First-principles data

| crystal | space group | theory | result |
|---|---|---|---|
| rhombohedral Sc3Rh4Ga | R-3m | r2SCAN | E_above_hull 20 meV/atom; E_coh per atom 5.62 eV/atom; electronic density of states at the Fermi level N(EF) 0.17 per eV per atom; band-structure Sommerfeld coefficient γ_band 3.12 mJ/(mol K²); ρ 8.17 g/cm³ |
| monoclinic SrY5S6 | C2/m | r2SCAN | E_above_hull 27 meV/atom; E_coh per atom 5.61 eV/atom; electronic density of states at the Fermi level N(EF) 0.40 per eV per atom; band-structure Sommerfeld coefficient γ_band 11.3 mJ/(mol K²); ρ 4.58 g/cm³ |
| monoclinic Ba4TeI4 | C2/m | r2SCAN+rVV10 | E_above_hull 29 meV/atom; E_coh per atom 3.77 eV/atom; electronic density of states at the Fermi level N(EF) 0.45 per eV per atom; band-structure Sommerfeld coefficient γ_band 9.54 mJ/(mol K²); ρ 4.86 g/cm³; ΔEf with SOC -1.839 eV/atom |
| monoclinic Ca2Zn2Ge | C2/m | r2SCAN | E_above_hull 92 meV/atom; E_coh per atom 2.63 eV/atom; electronic density of states at the Fermi level N(EF) 0.38 per eV per atom; band-structure Sommerfeld coefficient γ_band 4.50 mJ/(mol K²); ρ 4.12 g/cm³ |
| tetragonal Sr2CaAu2 | P4/mbm | r2SCAN | E_above_hull 16 meV/atom; E_coh per atom 3.20 eV/atom; electronic density of states at the Fermi level N(EF) 0.70 per eV per atom; band-structure Sommerfeld coefficient γ_band 8.25 mJ/(mol K²); ρ 6.61 g/cm³; ΔEf with SOC -0.704 eV/atom |
| orthorhombic MoNi3P2 | Pmc2_1 | r2SCAN | E_above_hull 0.0 meV/atom; E_coh per atom 4.95 eV/atom; electronic density of states at the Fermi level N(EF) 0.40 per eV per atom; band-structure Sommerfeld coefficient γ_band 5.58 mJ/(mol K²); ρ 7.99 g/cm³ |
| tetragonal BaCuAuP | P4/nmm | r2SCAN | E_above_hull 96 meV/atom; E_coh per atom 3.87 eV/atom; electronic density of states at the Fermi level N(EF) 0.44 per eV per atom; band-structure Sommerfeld coefficient γ_band 4.12 mJ/(mol K²); ρ 7.96 g/cm³; ΔEf with SOC -0.681 eV/atom |
| tetragonal Ca3MgAg2 | P4/mmm | r2SCAN | E_above_hull 48 meV/atom; E_coh per atom 2.49 eV/atom; electronic density of states at the Fermi level N(EF) 0.80 per eV per atom; band-structure Sommerfeld coefficient γ_band 11.34 mJ/(mol K²); ρ 3.68 g/cm³ |
| monoclinic Zr6Co2N | P2_1/c | r2SCAN | E_above_hull 39 meV/atom; E_coh per atom 5.94 eV/atom; electronic density of states at the Fermi level N(EF) 0.75 per eV per atom; band-structure Sommerfeld coefficient γ_band 15.84 mJ/(mol K²); ρ 6.94 g/cm³ |
| rhombohedral ThPu2C2 | R-3m | r2SCAN | E_above_hull 10 meV/atom; E_coh per atom 5.79 eV/atom; electronic density of states at the Fermi level N(EF) 1.34 per eV per atom; band-structure Sommerfeld coefficient γ_band 15.75 mJ/(mol K²); ρ 11.36 g/cm³; ΔEf with SOC -0.278 eV/atom |
| rhombohedral Cu4InP10 | R3m | r2SCAN | E_above_hull 31 meV/atom; E_coh per atom 3.62 eV/atom; electronic density of states at the Fermi level N(EF) 0.31 per eV per atom; band-structure Sommerfeld coefficient γ_band 10.9 mJ/(mol K²); ρ 4.15 g/cm³ |
| AuInSn | Pnma | r2SCAN | E_above_hull 17 meV/atom; E_coh per atom 3.21 eV/atom; electronic density of states at the Fermi level N(EF) 0.30 per eV per atom; band-structure Sommerfeld coefficient γ_band 2.13 mJ/(mol K²); ρ 9.78 g/cm³; ΔEf with SOC -0.202 eV/atom |
| tetragonal YScPt2 | P4/mmm | r2SCAN | E_above_hull 64 meV/atom; E_coh per atom 6.16 eV/atom; electronic density of states at the Fermi level N(EF) 0.52 per eV per atom; band-structure Sommerfeld coefficient γ_band 4.92 mJ/(mol K²); ρ 11.22 g/cm³; ΔEf with SOC -1.246 eV/atom |
| Y3ZrAl8 | P3m1 | r2SCAN | E_above_hull 30 meV/atom; E_coh per atom 4.46 eV/atom; electronic density of states at the Fermi level N(EF) 0.46 per eV per atom; band-structure Sommerfeld coefficient γ_band 13.1 mJ/(mol K²); ρ 4.07 g/cm³ |
| tetragonal Pd7Bi2SbAs2 | I4/mmm | r2SCAN | E_above_hull 45 meV/atom; E_coh per atom 3.79 eV/atom; electronic density of states at the Fermi level N(EF) 0.45 per eV per atom; band-structure Sommerfeld coefficient γ_band 12.7 mJ/(mol K²); ρ 9.92 g/cm³; ΔEf with SOC -0.307 eV/atom |
| orthorhombic BaPt2Sn | Pnma | r2SCAN | E_above_hull 26 meV/atom; E_coh per atom 5.01 eV/atom; electronic density of states at the Fermi level N(EF) 0.51 per eV per atom; band-structure Sommerfeld coefficient γ_band 4.84 mJ/(mol K²); ρ 10.71 g/cm³; ΔEf with SOC -0.795 eV/atom |